Within r2SCAN+U+rVV10, CdMnSnCl₆ (P3̄1c) is found to have an electron mass (in the ab plane) of 1.3 m_e and an electron mass (along c) of 0.88 m_e.
AgRhBr₄ (C2/m) was studied in r2SCAN+rVV10, where its electron mass (along b) equals 0.57 m_e, its electron mass (along a) equals 2.7 m_e and its electron mass (normal to the ab plane) equals 20 m_e.
Within r2SCAN, RaSnTeO₆ (P312) is found to have an electron mass (in the ab plane) of 0.39 m_e and an electron mass (along c) of 0.51 m_e.
Within r2SCAN, LaAg₂BiO₂Se₂ (P4mm) is found to have an electron mass (in the ab plane) of 0.16 m_e and an electron mass (along c) of 0.57 m_e.
Within r2SCAN, orthorhombic indium vanadate is found to have an electron mass (along c) of 1.3 m_e, an electron mass (along b) of 3.9 m_e and an electron mass (along a) of 11 m_e.
Rb₂CuAsO₄ (P2₁/m) was studied in r2SCAN, where its electron mass (at 15° from the normal to the ab plane) equals 0.53 m_e, its electron mass (along b) equals 0.69 m_e and its electron mass (at 15° from a) equals 0.82 m_e.
Rb₂Sn₃Cl₈ (C2/m) was studied in r2SCAN+rVV10, where its electron mass (along b) equals 0.61 m_e, its electron mass (at 3° from c) equals 0.80 m_e and its electron mass (at 3° from the normal to the bc plane) equals 1.9 m_e.
Within r2SCAN+rVV10, potassium hexachlororuthenate(IV) (K₂RuCl₆) (C2/m) is found to have an electron mass (at 8° from c) of 15 m_e, an electron mass (along b) of 22 m_e and an electron mass (at 8° from the normal to the bc plane) of 33 m_e.
NaFeInF₆ (P4₂nm) was studied in r2SCAN+U, where its electron mass (in the ab plane) equals 0.59 m_e and its electron mass (along c) equals 0.56 m_e.
K₆H₂Cl₃F (C2/m) was studied in r2SCAN+rVV10, where its electron mass (along b) equals 0.78 m_e, its electron mass (at 23° from [101]) equals 1.0 m_e and its electron mass (at 18° from [10−1]) equals 1.3 m_e.
Within r2SCAN, Hf₂Ni₂GaSb (I4̄2d) is found to have an electron mass (in the ab plane) of 0.51 m_e and an electron mass (along c) of 1.0 m_e.
Sr₂P₇Br (P2₁/m) was studied in r2SCAN, where its electron mass (along b) equals 0.40 m_e, its electron mass (at 24° from [10−1]) equals 0.91 m_e and its electron mass (at 10° from [101]) equals 1.2 m_e.